First-principles data

Task: estimate the r2SCAN meta-GGA result for Cr3Al2NiS8 (R3m).
Answer: energy above the hull (EAH) 0.0 meV per atom, E_coh 4.35 eV per atom and mass per unit volume 3.59 g/cc

Q: What does r2SCAN meta-GGA give for BiYRa2O6 (Fm-3m)?
A: The energy above the hull (EAH) is 0.0 meV per atom, the E_coh is 5.25 eV per atom, the mass per unit volume is 8.58 g/cc and the formation enthalpy with spin-orbit coupling is -2.568 eV per atom.

Task: estimate the r2SCAN+rVV10 result for C14H19NO2 (P2_1).
Answer: energy above the hull (EAH) 137 meV per atom, E_coh 4.71 eV per atom and mass per unit volume 1.24 g/cc

Task: estimate the r2SCAN+rVV10 result for PdCs2I2Br4 (I4/mmm).
Answer: energy above the hull (EAH) 0.0 meV per atom, E_coh 2.77 eV per atom, mass per unit volume 4.99 g/cc and formation enthalpy with spin-orbit coupling -1.118 eV per atom

Q: What does r2SCAN+rVV10 give for Cd3HgTe4 (I-42m)?
A: The energy above the hull (EAH) is 3 meV per atom, the E_coh is 2.27 eV per atom, the mass per unit volume is 6.28 g/cc and the formation enthalpy with spin-orbit coupling is -0.423 eV per atom.

Q: What does r2SCAN meta-GGA give for TcY6O12 (R-3)?
A: The energy above the hull (EAH) is 6 meV per atom, the E_coh is 6.83 eV per atom and the mass per unit volume is 5.35 g/cc.

Q: What does r2SCAN+U give for Sr7CaMn5Ti3O24 (Cm)?
A: The energy above the hull (EAH) is 27 meV per atom and the mass per unit volume is 5.37 g/cc.

Q: What does r2SCAN+rVV10 give for SrTl2Se2 (R-3m)?
A: The energy above the hull (EAH) is 9 meV per atom, the E_coh is 3.61 eV per atom, the mass per unit volume is 6.93 g/cc and the formation enthalpy with spin-orbit coupling is -1.159 eV per atom.

Task: estimate the r2SCAN+U result for MoNaP2O7 (P2_1/c).
Answer: energy above the hull (EAH) 0.0 meV per atom and mass per unit volume 3.53 g/cc

Task: estimate the r2SCAN+rVV10 result for Li3IBr2 (Imm2).
Answer: energy above the hull (EAH) 17 meV per atom, E_coh 3.14 eV per atom, mass per unit volume 3.17 g/cc and formation enthalpy with spin-orbit coupling -1.588 eV per atom

Task: estimate the r2SCAN+U result for FeLaSrO4 (I4mm).
Answer: energy above the hull (EAH) 11 meV per atom and mass per unit volume 6.04 g/cc

Task: estimate the r2SCAN+rVV10 result for NpCuCsSe3 (Cmcm).
Answer: energy above the hull (EAH) 0.0 meV per atom, E_coh 4.38 eV per atom, mass per unit volume 6.45 g/cc and formation enthalpy with spin-orbit coupling -1.382 eV per atom